Simulation summary

antifluorite dirubidium selenide (Fm-3m), under biaxial strain of +1.2% in the (001) plane
functional: PBE
remark: doubtful
orientationally averaged effective hole mass (harmonic average): 2.604 m_0